Al₃BeCu₂Y₃ in P6̄2m by r2SCAN → unit cell volume (9 atoms) 168.8 Å³
Pd₄Si₃Ge in R3 by PBE → unit cell volume (hexagonal axes) 359.3 Å³, number of formula units Z 3
Sn₂Pd₂Mg₂Sr in R3̄m by r2SCAN → unit cell volume (hexagonal axes, 21 atoms) 480.5 Å³
lithium trivanadate (LiV₃O₈) in P2₁/m by r2SCAN → unit cell volume (24 atoms) 298.3 Å³, volume per atom 12.43 Å³
CdCu₂GeTe₄ in C2 by PBEsol → unit cell volume 450.8 Å³, number of formula units Z 2
LaPd2Sb2 in P4/nmm by PBE → unit cell volume (10 atoms) 232.8 Å³
Fe₂CuSr₃O₈ in Pmm2 by r2SCAN+U → unit cell volume 170.1 Å³, number of formula units Z 1
TcLiKBr₆ in P3̄1c by r2SCAN+rVV10 → unit cell volume (18 atoms) 552.4 Å³
BiSc₂O₂ in I4/mmm by OFR2 → unit cell volume (Z = 2) 167.9 Å³, volume per atom 16.79 Å³
InZnTi₂ in P4/mmm by PBEsol → unit cell volume (Z = 1) 66.48 Å³
Al₅Nb₃ in Cmmm by LDA → unit cell volume 251.6 Å³, number of formula units Z 2
GeSiN2S in P21/c by r2SCAN+rVV10 → unit cell volume (40 atoms) 576.4 Å³
AlSc₂La₃O₉ in P2₁/c by r2SCAN → unit cell volume (60 atoms) 750.6 Å³
GaInAg₂Te₂Se₂ in C2 by r2SCAN+rVV10 → unit cell volume 460.8 Å³, number of formula units Z 2, volume per atom 28.80 Å³
Fe₃V₃C in Fd3̄m by PBE → unit cell volume 1247 Å³, number of atoms in the cell 112
ScNiSn in F-43m by HSE06 → unit cell volume 230.5 Å³, number of atoms in the cell 12, volume per atom 19.21 Å³